DFT results

r2SCAN+rVV10 run on Ca4Sb3 in I-43d finished: plasma frequency = 1.94 eV, rms Fermi velocity = 2.35 ×10⁵ m/s, resistivity times mean free path = 35.0 ×10⁻¹⁶ Ω m²
r²SCAN run on CaMgPt in Pnma finished: permittivity at 633 nm (ε1) = -7.9, permittivity at 633 nm (ε2) = 20
r²SCAN run on La2RhAg in P21/m finished: interband ε2 (3 eV) = 12, interband ε2 (5 eV) = 6.4
r²SCAN run on BaZn2Si2 in I4/mmm finished: resistivity at 300 K (a) = 20 μΩ cm, resistivity at 300 K (c) = 32 μΩ cm
DD-RSH-CAM run on GaAl7N8 in Cm, hydrogen in an interstitial position (H_i) finished: transition level above valence band (+1/-1) = 3.72 eV, transition level below conduction band (+1/-1) = 2.33 eV
r2SCAN+rVV10 run on RaGdAgSe3 in Cmcm finished: electron density of states mass = 0.76 m_e, effective density of conduction states at 300 K = 1.7e+19 per cm³, distance to the next conduction band of its spin = 0.23 eV, hole mass = 0.70 m_e, hole density of states mass = 0.76 m_e, effective density of valence states at 300 K = 1.7e+19 per cm³
r²SCAN run on NaNbS6 in Cc finished: mean on site force constant (Na) = 19 N/m, mean on site force constant (Nb) = 319 N/m, mean on site force constant (S) = 160 N/m
HSE06 run on a-Si36.36N18.18O45.45 (at.%), copper in an interstitial position (Cu_i), site-to-site average (remark: this method missed its lab check in oxides; a learned potential made the glass; HSE06 spreads holes too much in silica) finished: vertical level above valence band (charge -1 to 0) = 0.94 eV, vertical level below conduction band (charge -1 to 0) = 4.33 eV